B2 ScRu (Pm-3m) | PET-MAD (a learned potential that was trained on r2SCAN), at its own relaxed structure and not DFT's | unit-cell volume: 32.62 Å³ | number of atoms in the cell: 2
Sr₂IrZn (#8) | DFT-LDA | cell volume V (8 atoms): 236.0 Å³
BaYGaTe₄ (#62) | r2SCAN meta-GGA | unit cell volume: 1130 Å³ | number of atoms in the cell: 28
SrIn₂I₄ (#12) | DFT-LDA | unit-cell volume (Z = 2): 536.4 Å³
SrSnN2 (R-3m) | PBE0 | unit cell volume (hexagonal axes): 170.8 Å³ | number of formula units Z: 3
K₄Bi₃SbO₁₂ (#148) | r2SCAN meta-GGA | conventional cell volume (hexagonal axes): 2000 Å³ | number of atoms in the cell: 120 | volume per atom: 16.67 Å³
Fe₅Co₃ (#229) | DFT (PBEsol) | volume of the conventional unit cell (16 atoms): 176.1 Å³ | volume per atom: 11.01 Å³
ScZrGe₂As₂ (#99) | HSE06 hybrid DFT | cell volume V: 113.4 Å³ | number of atoms in the cell: 6 | volume per atom: 18.90 Å³
Ca4ZnSe5 (R-3m) | MACE-MPA-0 (machine-learned potential) | unit cell volume (hexagonal axes): 754.0 Å³ | number of atoms in the cell: 30 | volume per atom: 25.13 Å³
GaSnS₃ (#162) | r2SCAN+rVV10 | cell volume V: 225.3 Å³ | number of atoms in the cell: 10
NaMn₄AsTe₃ (#99) | r2SCAN+rVV10 | volume of the conventional unit cell (Z = 1): 254.4 Å³
Li₃TeSe₃Cl (#160) | r2SCAN+rVV10 | unit-cell volume (hexagonal axes, 24 atoms): 606.5 Å³
Ti₆MoCu (#139) | MACE-MPA-0 (machine-learned potential) | unit cell volume: 254.9 Å³ | number of formula units Z: 2
SrIrO₃ (#74) | MACE-MPA-0 (machine-learned potential) | unit-cell volume: 254.6 Å³ | number of formula units Z: 4
monoclinic chlorate of potash | vdW-DF2 | unit cell volume: 178.6 Å³ | number of formula units Z: 2
Ba3SiO (Imma) | DFT (PBEsol) | unit cell volume (Z = 4): 590.5 Å³